Ru2MoSi [P4/mmm]; r²SCAN; volume 13.4 Å³/atom
NbW3Se7Te [P3m1], -1.5% uniaxial strain along [1-100]; HSE12; near-Fermi-level density of states (DOS, window half-width ≈ 0.4 eV) 0.192 states/eV per atom
Mg<sub>3</sub>NiCl<sub>8</sub> [R-3m]; r2SCAN+U+rVV10; energy above hull (E<sub>hull</sub>) 6 meV per atom; density 2.66 g/cm³
CaTlInBr2Cl2 [Cm]; PBEsol; computed bandgap 2.70 eV